## HfSeH2 in R-3m
rev-vdW-DF2 results
unit cell volume (hexagonal axes, 24 atoms): 304.5 Å³

## Ba3Ti2O7 in I4/mmm
r²SCAN results
volume of the unit cell: 342.2 Å³
number of formula units Z: 2

## ThSiP4 in P2_1
r²SCAN results
unit-cell volume (12 atoms): 241.4 Å³

## MoAlSi in P3_212
PET-OMat-S (machine-learned potential) results
unit cell volume (9 atoms): 129.4 Å³
volume per atom: 14.37 Å³

## ScYAlN3 in Cc
r²SCAN results
unit-cell volume (Z = 4): 329.0 Å³

## CaAg2Al2 in P4/nmm
HISS results
volume of the conventional unit cell (Z = 2): 210.1 Å³
volume per atom: 21.01 Å³

## Ba4As2Te in Pnma
r2SCAN+rVV10 results
cell volume (28 atoms): 1114 Å³

## NaGeP in R3m
MS1 results
conventional cell volume (hexagonal axes, Z = 3): 194.8 Å³

## WAl5 in P6_322
r²SCAN results
unit cell volume: 180.8 Å³
number of formula units Z: 2

## K3AsO3 in P2_13
r2SCAN+rVV10 results
unit cell volume (Z = 4): 527.0 Å³

## AgZn2GaS2Se2 in Cm
SevenNet-0+D3(BJ) (machine-learned potential) results
volume of the conventional unit cell (16 atoms): 353.6 Å³

## Mo4CoNi3Ge4 in Pm
r²SCAN results
volume of the conventional unit cell: 160.5 Å³
number of atoms in the cell: 12

## ordered Cs2PtSTe0.5Se0.5 in Cm
PET-OMAD-S (machine-learned potential) results
unit cell volume (20 atoms): 620.2 Å³
volume per atom: 31.01 Å³

## CaSnZn2O4 in Pmm2
MACE-MPA-0 (machine-learned potential) results
conventional cell volume: 134.9 Å³
number of formula units Z: 1

## ordered In0.2Ga0.4Al0.4Sb in R3m
PBE results
conventional cell volume (hexagonal axes): 946.3 Å³
number of atoms in the cell: 30

## distorted 1T-niobium ditelluride
optB86b-vdW results
unit cell volume: 471.2 Å³
number of atoms in the cell: 18